r2SCAN+rVV10 gives MoSeS/WTeS bilayer an interfacial binding energy (Eb) of 17.66 meV Å⁻², an interlayer spacing of 3.348 Å and an interface dipole Δ of 0.023 eV.
r2SCAN+rVV10 gives HfS3/GeS bilayer an interfacial binding energy (Eb) of 16.74 meV Å⁻², an interlayer spacing of 3.333 Å and an interface dipole Δ of -0.066 eV.
r2SCAN+rVV10 predicts that MoS2 on MgPSe3 has an interfacial binding energy (Eb) of 14.47 meV Å⁻², an interlayer spacing of 3.599 Å and an interface dipole Δ of 0.078 eV.
r2SCAN+rVV10 predicts that WSTe on WS2 has an interfacial binding energy (Eb) of 18.5 meV Å⁻², an interlayer spacing of 3.68 Å and an interface dipole Δ of -0.109 eV.
r2SCAN+rVV10 predicts that Mo0.25W0.75Te2/HfSe2 bilayer (remark: unreliable, as it has next to no gap) has an interfacial binding energy (Eb) of 15.6 meV Å⁻², an interlayer spacing of 3.67 Å and an interface dipole Δ of -0.135 eV.
r2SCAN+rVV10 predicts that Mo0.25W0.75Se2 on MoTeS has an interfacial binding energy (Eb) of 17.6 meV Å⁻², an interlayer spacing of 3.42 Å and an interface dipole Δ of -0.0880 eV.
r2SCAN+rVV10 predicts that PtTeSe/Bi2Te2Se bilayer has an interfacial binding energy (Eb) of 15.06 meV Å⁻², an interlayer spacing of 3.434 Å and an interface dipole Δ of 0.153 eV.
r2SCAN+rVV10 gives PbBi2Te4/SnSe2 bilayer an interfacial binding energy (Eb) of 13.4 meV Å⁻², an interlayer spacing of 3.49 Å and an interface dipole Δ of -0.124 eV.